PET-OMat-S (machine-learned potential) predicts that InGa3P3As [Cm] has a volume of the unit cell of 366.7 Å³, a number of formula units Z of 2 and a volume per atom of 22.92 Å³. LDA gives Li$_{2}$PdSb [F-43m] a volume of the unit cell of 241.7 Å³ and a number of atoms in the cell of 16. BEEF-vdW predicts that ScW$_{2}$B$_{4}$ [Immm] has a volume of the unit cell (Z = 2) of 141.1 Å³. LDA gives Ni$_{2}$AgAu [P2/m] a volume of the unit cell (4 atoms) of 53.41 Å³. r2SCANh gives Cu$_{16}$SiB$_{15}$PSe$_{31}$ [P1] a volume of the unit cell of 1089 Å³, a number of atoms in the cell of 64 and a volume per atom of 17.01 Å³. PET-OMAD-S (machine-learned potential) gives WGeAs [C2/m] a volume of the unit cell (Z = 4) of 199.2 Å³. MACE-MPA-0 (machine-learned potential) predicts that Bi4YIn3O12 [P1] has a volume of the unit cell of 298.0 Å³ and a number of atoms in the cell of 20. HSE gives Ba$_{2}$CdSb$_{2}$ [Cmc2$_{1}$] a volume of the unit cell (Z = 4) of 767.6 Å³.